Calculated properties

Ba3CoO6 in C2/m by optB86b-vdW (remark: another spin order may be lower) → total spin moment 3.00 μB per formula unit
LiSbS2 in P4/mmm by HSE06 → total spin moment 0.00 μB per formula unit